formula & space group & method & result \\
\hline
intermetallic Au$_{3}$Ag$_{2}$In$_{2}$ & P-1, triclinic & PET-MAD-S 1.6 (machine-learned potential) & cell volume (7 atoms) 131.5 Å³ \\
Ba$_{2}$GaSbO$_{6}$ & Fm-3m, cubic & GGA-PBEsol & conventional cell volume (Z = 4) 519.3 Å³; volume per atom 12.98 Å³ \\
BaSrSnBiO$_{6}$ & F-43m, cubic & r2SCAN-L & unit-cell volume 610.4 Å³; number of formula units Z 4 \\
Cd$_{3}$BiClI$_{2}$ & Pm, monoclinic & LDA+SOC & unit cell volume 243.7 Å³; number of atoms in the cell 7 \\
lead tantalum oxide PbTaO$_{4}$ & P2/c, monoclinic & r2SCAN+rVV10 & unit cell volume (Z = 4) 322.1 Å³ \\
magnesium nickel carbide MgNiC & P6$_{2}$22, hexagonal & GGA-PBE & unit cell volume 196.4 Å³; number of atoms in the cell 18; volume per atom 10.91 Å³ \\
chromium vanadium oxide Cr$_{3}$VO$_{6}$ & R3, rhombohedral & GGA-PBE & unit cell volume (hexagonal axes, 30 atoms) 293.1 Å³ \\
Sn$_{6}$As$_{2}$Te$_{3}$ & R-3m, rhombohedral & r2SCAN+rVV10 & unit cell volume (hexagonal axes, Z = 3) 942.5 Å³ \\
Tl2CdGeTe4 & I-42m & r2SCAN+rVV10 & cell volume V 508.6 Å³; number of atoms in the cell 16 \\
Hf6PtAl2 & P-62m & r²SCAN & conventional cell volume (9 atoms) 181.3 Å³ \\
sodium terbium yttrium telluride Na$_{4}$TbY$_{3}$Te$_{8}$ & R-3m, rhombohedral & r2SCAN+rVV10 & cell volume V (hexagonal axes, Z = 3) 1493 Å³ \\
GeTiO4 & Cmmm & GGA-PBE & conventional cell volume (Z = 2) 123.0 Å³; volume per atom 10.25 Å³ \\